Calculations on HfSnO4 (P2/c) with HSE06, on the structure from r2SCAN yield an electronic contribution to the relative permittivity at the HSE06 level of 4.01.

Calculations on Li3Zr4Pt4In3Sn (R3m) with HSE06, on the structure from r2SCAN+rVV10 yield an electronic contribution to the relative permittivity at the HSE06 level of 15.96.